{"formula": "Na2CuRhCl6", "sg": "R3", "xc": "r²SCAN", "Vzz at the Cu nucleus [×10²¹ V/m²]": -0.72, "ηQ(Cu)": 0.00, "magnitude of the Cu quadrupole coupling constant [MHz]": 3.82, "highest pure quadrupole resonance frequency of copper [MHz]": 1.91, "Vzz at the Rh nucleus [×10²¹ V/m²]": -0.54, "ηQ(Rh)": 0.00}
{"formula": "Sc5S2", "sg": "No. 15", "xc": "r²SCAN", "Vzz at the S nucleus [×10²¹ V/m²]": 2.38, "ηQ(S)": 0.56, "magnitude of the S quadrupole coupling constant [MHz]": 4.00, "highest pure quadrupole resonance frequency of sulfur [MHz]": 2.10}
{"formula": "C10H32CoN6O16S2", "sg": "P-1", "xc": "r2SCAN+U+rVV10", "Vzz at the Co nucleus [×10²¹ V/m²]": 10.3, "ηQ(Co)": 0.56, "magnitude of the Co quadrupole coupling constant [MHz]": 105, "highest pure quadrupole resonance frequency of cobalt [MHz]": 21.7, "Vzz at the S nucleus [×10²¹ V/m²]": -0.46, "ηQ(S)": 0.43}
{"formula": "W3CrO12", "sg": "No. 1", "xc": "r²SCAN", "Vzz at the Cr nucleus [×10²¹ V/m²]": 4.78, "ηQ(Cr)": 0.40, "magnitude of the Cr quadrupole coupling constant [MHz]": 17.3, "highest pure quadrupole resonance frequency of chromium [MHz]": 8.89}
{"formula": "RaMoN3", "sg": "C2/m", "xc": "r²SCAN", "Vzz at the Ra nucleus [×10²¹ V/m²]": -27.2, "ηQ(Ra)": 0.50, "Vzz at the Mo nucleus [×10²¹ V/m²]": -11.3, "ηQ(Mo)": 0.52, "magnitude of the Mo quadrupole coupling constant [MHz]": 6.01, "highest pure quadrupole resonance frequency of molybdenum [MHz]": 1.72}
{"formula": "PdBaNaH3", "sg": "No. 194", "xc": "r²SCAN", "Vzz at the Na nucleus [×10²¹ V/m²]": -0.116, "ηQ(Na)": 0.00, "magnitude of the Na quadrupole coupling constant [MHz]": 0.291, "highest pure quadrupole resonance frequency of sodium [MHz]": 0.146, "Vzz at the Ba nucleus [×10²¹ V/m²]": 11.0, "ηQ(Ba)": 0.00}
{"formula": "Ba2TaMoO6", "sg": "Fm-3m", "xc": "r2SCAN+U", "Vzz at the O nucleus [×10²¹ V/m²]": 3.30, "ηQ(O)": 0.06, "magnitude of the O quadrupole coupling constant [MHz]": 2.04, "highest pure quadrupole resonance frequency of oxygen [MHz]": 0.612}
{"formula": "CsK2UF6", "sg": "R3", "xc": "r2SCAN+U", "Vzz at the Cs nucleus [×10²¹ V/m²]": 5.82, "ηQ(Cs)": 0.00, "magnitude of the Cs quadrupole coupling constant [MHz]": 0.483, "highest pure quadrupole resonance frequency of cesium [MHz]": 0.104}